DFT results

r²SCAN gives TcO2F (Imma) a cell volume (Z = 4) of 220.2 Å³.
r2SCAN+rVV10 gives SnCo3Ge2 (P6/mmm) a cell volume (6 atoms) of 85.05 Å³ and a volume per atom of 14.18 Å³.
CHGNet 0.3.0 (machine-learned potential) predicts that D019 Fe₃Ge has a cell volume of 95.50 Å³ and a number of atoms in the cell of 8.
GGA-PBEsol gives monoclinic Ga₅AlPNAs₄ (Cm) a cell volume (24 atoms) of 481.4 Å³.